{"compound": "SnGe2Si2", "space_group": "#160", "method": "hybrid DFT (HSE06)", "volume of the unit cell (hexagonal axes, 30 atoms) [Å³]": 718.9, "volume per atom [Å³]": 23.96}
{"compound": "In2GaTe2S2", "space_group": "#6", "method": "DFT (PBE)", "volume of the unit cell (Z = 2) [Å³]": 426.5}
{"compound": "NbCo3Al2", "space_group": "P4/mmm", "method": "DFT (r2SCAN)", "volume of the unit cell [Å³]": 74.88, "number of atoms in the cell": 6}
{"compound": "In3Ga2As5", "space_group": "#44", "method": "PET-OMAD-S+D3(BJ) (machine-learned potential)", "volume of the unit cell [Å³]": 502.3, "number of formula units Z": 2}
{"compound": "spinel CdCr2Se4", "space_group": "Fd-3m", "method": "PBE+U", "volume of the unit cell [Å³]": 1313, "number of atoms in the cell": 56}
{"compound": "Ni4ZnO5", "space_group": "#12", "method": "rigid-ion Morse (force field)", "remark": "not the ground state", "volume of the unit cell [Å³]": 183.3, "number of formula units Z": 2}
{"compound": "LuAg2", "space_group": "#139", "method": "revPBE+D3", "volume of the unit cell [Å³]": 116.6, "number of atoms in the cell": 6}
{"compound": "Sr3Cu2TaO9", "space_group": "P-3m1", "method": "DFT (r2SCAN)", "volume of the unit cell (15 atoms) [Å³]": 177.3}